Simulation summary

Compound	Symmetry	Functional	Remark	Result
aluminum rubidium sulfate	P-3	r²SCAN	-	volume of the unit cell 162.8 Å³; number of formula units Z 1
AlSi2ON3	P21/m	GGA-PBEsol	-	volume of the unit cell (Z = 2) 152.2 Å³
Ag2CdGeSe3Te	Cm	SOGGA	-	unit-cell volume (16 atoms) 425.8 Å³; volume per atom 26.61 Å³
Sr2As	I4/mmm	GGA-PBEsol	-	cell volume V 378.7 Å³; number of atoms in the cell 12; volume per atom 31.56 Å³
Pt2NiPdAu2Ga2	P4mm	r²SCAN	-	unit-cell volume 118.6 Å³; number of atoms in the cell 8; volume per atom 14.83 Å³
FePt2Zn	P4/mmm	SOGGA	-	volume of the conventional unit cell (4 atoms) 54.24 Å³
LaAg2Al2	I4/mmm	vdW-DF3-opt2	-	conventional cell volume (10 atoms) 212.8 Å³; volume per atom 21.28 Å³
La2Pd3P	Fmmm	r²SCAN	-	volume of the unit cell 1054 Å³; number of atoms in the cell 48; volume per atom 21.96 Å³
Pd3HfSe5	R3	r²SCAN	-	unit cell volume (hexagonal axes) 536.2 Å³; number of atoms in the cell 27
Ta3RhH	Ama2	r2SCAN+rVV10	-	volume of the unit cell (Z = 4) 280.2 Å³
La2Y2Ge2O	I4/mmm	GGA-PBEsol	-	volume of the unit cell 329.8 Å³; number of atoms in the cell 14
Pb2GeSe4	P21/m	PET-OMAD-S (machine-learned potential)	-	unit cell volume (Z = 2) 374.8 Å³; volume per atom 26.77 Å³
α-Ta3Ge	-	r²SCAN	-	unit cell volume 553.0 Å³; number of atoms in the cell 32
Ca2IrO4	I4/mmm	r²SCAN	-	conventional cell volume (Z = 2) 180.4 Å³
Pb3CdSnTe5	R3m	SG4	-	unit cell volume (hexagonal axes) 937.5 Å³; number of atoms in the cell 30
FeNi3	Fm-3m	DFT-LDA	-	volume of the conventional unit cell (16 atoms) 165.1 Å³
MgAg3	P63/mmc	r²SCAN	-	conventional cell volume 139.7 Å³; number of formula units Z 2
Ni3AgCu4	P2/m	PET-OMat-S (machine-learned potential)	-	volume of the conventional unit cell (8 atoms) 96.68 Å³
WAl12	Im-3	SevenNet-l3i5 (machine-learned potential)	-	cell volume V (26 atoms) 437.3 Å³
LiCaCoF6	C2/c	r2SCAN+U	-	volume of the conventional unit cell (Z = 4) 438.1 Å³
RbCa4P2As	P4/mmm	r2SCAN+SOC	-	conventional cell volume (Z = 1) 274.7 Å³
Nb2V2Au3	P3m1	GGA-PBEsol	not the ground state	unit-cell volume 115.2 Å³; number of formula units Z 1
copper aluminum selenide	P63/mmc	PET-MAD-S 1.6 (machine-learned potential)	-	unit cell volume 175.6 Å³; number of formula units Z 2
TlAgFeBr4	I-4	r2SCAN+U+rVV10	-	cell volume V (14 atoms) 459.6 Å³